Computed values

crystal & space group & system & theory & result & observed \\
\hline
SnS2 & R-3m, #166 & - & DFT-HSE06 & calculated least direct gap 2.48 eV; calculated band gap with spin-orbit coupling 2.17 eV; calculated least direct gap with spin-orbit coupling 2.48 eV & SnS2 (2H, P-3m1): band gap = 2.2 eV (indirect); SnS2 (CdI2 type, P-3m1): smallest direct gap = 2.88 eV (single crystal, forbidden direct transitions, optical absorption) \\
Sr2YTaO6 & P21/c, #14 & conduction electrons & r²SCAN + spin-orbit coupling & Seebeck coefficient at 300 K (doping 1e+18 per cm³) -486 μV/K; Seebeck coefficient at 300 K (doping 1e+19 per cm³) -294 μV/K; Seebeck coefficient at 300 K (doping 1e+20 per cm³) -144 μV/K; Seebeck coefficient at 300 K (doping 1e+21 per cm³) -83 μV/K & - \\
defect chalcopyrite HgGa2Se4 & I-4 & - & r²SCAN+rVV10 & elongation of the equilibrium shape 1.064; flatness of the equilibrium shape 1; share of the equilibrium shape on its main form of face 48 %; mean surface energy of the equilibrium shape 0.56 J/m²; formation energy of a 5 nm particle -0.483 eV per atom; sphericity of the equilibrium shape 0.95 & - \\
TbAgTe2 & P-421m, #113 & - & r²SCAN+rVV10 & electrons per atom (filled shells, Ag 4d) 9.9; band centre from the valence band top (filled shells, Ag 4d) -4.08 eV; electrons per atom (filled shells, Tb 5d) 2.0; electrons per atom (filled shells, Te 5s) 1.7; band centre from the valence band top (filled shells, Te 5s) -11.03 eV; electrons per atom (filled shells, Te 5p) 4.6 & - \\